DFT results

| compound | symmetry | system | functional | remark | result |
|---|---|---|---|---|---|
| KLi2As | Pmmn, #59 | holes in the valence band | r2SCAN + SOC | - | Seebeck coefficient at room temperature and a carrier concentration of 1e+18 cm⁻³ 527 μV/K; Seebeck coefficient at room temperature and a carrier concentration of 1e+19 cm⁻³ 330 μV/K; Seebeck coefficient at room temperature and a carrier concentration of 1e+20 cm⁻³ 147 μV/K; Seebeck coefficient at room temperature and a carrier concentration of 1e+21 cm⁻³ 22 μV/K |
| InSnSe3 | P-1, #2 | holes in the valence band | r2SCAN + SOC | The undoped crystal's own electrons and holes change the coefficient by 10 μV/K or more up to 10²¹ per cm³ at 300 K, up to 10²¹ at 600 K and up to 10²¹ at 900 K, and the second set's often at heavier doping and lower temperature too. Those values, of which some even have their sign reversed, hang on the overlap, and on giving electrons and holes the same relaxation time. r2SCAN can close a real gap. HSE06 gives these bands no gap | Seebeck coefficient at room temperature and a carrier concentration of 1e+18 cm⁻³ 0 μV/K; Seebeck coefficient at room temperature and a carrier concentration of 1e+19 cm⁻³ 0 μV/K; Seebeck coefficient at room temperature and a carrier concentration of 1e+20 cm⁻³ 0 μV/K; Seebeck coefficient at room temperature and a carrier concentration of 1e+21 cm⁻³ -2 μV/K |
| CaSnN2 | R-3m, #166 | - | r2SCAN shifted to the HSE06 gap | - | direct absorption onset at α = 1 μm⁻¹ 2.95 eV; theoretical optical absorption onset relative to Eg 0.18 eV; direct absorption onset at α = 10 μm⁻¹ 4.03 eV; α at 589 nm (direct transitions only) 0.00 per μm; maximum theoretical PV efficiency for a 0.5-micrometer-thick absorber (direct absorption only) 4.9 % |
| Sr3Ru2Ge7 | Cmmm, #65 | - | r²SCAN | - | L* value 75; CIE a* 3; CIELAB yellow-blue coordinate b* -1; CIELAB chroma 3 |